[r²SCAN+U] BaFMoO2 [P4/mmm, no. 123]: atomic volume = 14.6 Å3/atom
[r²SCAN+rVV10] C7H4N2F2 [P-1, no. 2]: n-type DOS effective mass = 9.0 m_e, conduction band effective density of states Nc at room temperature = 6.8e+20 per cm³, energy of the next conduction band above the lowest one = 0.03 eV, hole effective mass mh* = 27 m_e, density of states effective mass of holes = 15 m_e, effective density of states at the valence band edge at room temperature = 1.5e+21 per cm³
[SOGGA11] V4C2PS [P-6m2]: density of states N(E) averaged over approximately EF ± 0.2 eV = 0.650 states/eV per atom
[r2SCAN] AsCuPtS2 [Cmc21, no. 36]: 11 component of the elastic stiffness tensor in Voigt notation = 190 GPa, 12 component of the elastic stiffness tensor in Voigt notation = 100 GPa, 13 component of the elastic stiffness tensor in Voigt notation = 62.1 GPa, 22 component of the elastic stiffness tensor in Voigt notation = 183 GPa, 23 component of the elastic stiffness tensor in Voigt notation = 63.6 GPa, 33 component of the elastic stiffness tensor in Voigt notation = 250 GPa
[PBEsol] MoNi3 [P63/mmc, no. 194]: lowest Γ-point phonon frequency excluding acoustic modes (imaginary reported as negative) = 130.2 cm⁻¹, ρab (phonon-limited, 300 K) = 22.69 micro-ohm cm, phonon resistivity ρph parallel to c at room temperature = 85.97 micro-ohm cm, λ = 0.422, electronic mean free path ℓ at room temperature = 4.290 nm
[HSE06] V4O3F9 [P1]: calculated minimum direct energy gap = 2.29 eV
[r2SCAN] Al2B4Hf3 [R32, no. 155], uniaxial strain ε = +1.6% along [1-100]: lowest Γ-point phonon frequency excluding acoustic modes (imaginary reported as negative) = 112.7 cm⁻¹
[WC] Ag4Ni5 [I4/mmm, no. 139], in the Pd5Ag4 lattice: density of states N(E) averaged over approximately EF ± 0.2 eV = 1.352 states/eV per atom, spin polarisation in the vicinity of the Fermi level = -71.19 %, largest atomic spin magnetic moment = 0.626 μ_B
[r2SCAN] ScCo2Si [Fm-3m]: density = 6.34 g cm⁻³, signed distance to the hull of all other phases (positive above) = 61 meV per atom, cohesive energy of the solid = 5.07 eV per atom, DOS at EF = 0.22 per eV per atom
[r2SCAN] As2CaRu2 [I4/mmm, no. 139]: relative increase in electrical resistivity with temperature at room temperature = 0.36 % per K, ρ(77 K) = 3.8 micro-ohm cm, resistivity of a 8 nm nanowire along the most favorable of the three axes at room temperature = 31 micro-ohm cm, current-weighted carrier mean free path ℓ (300 K) = 9.7 nm, Drude scattering time τ at room temperature = 15 fs, electronic thermal conductivity LσT at room temperature (Wiedemann–Franz) = 33 W/(m·K)
[r2SCAN] SrScCmO4 [Cmc21]: distance to the convex hull = 48 meV per atom, cohesive energy of the solid = 6.45 eV per atom, density = 7.32 g cm⁻³, total moment μ_tot = 0.00 μB per formula unit, ΔEf with SOC = -3.442 eV per atom
[r²SCAN+rVV10] C15H20BrNO3 [P21, no. 4]: number of 2p electrons per nitrogen atom in filled states = 3.3, band center ε_2p − E_VBM of occupied N states = -5.72 eV, number of 4p electrons per bromine atom in filled states = 5.0, band center ε_4p − E_VBM of occupied Br states = -2.23 eV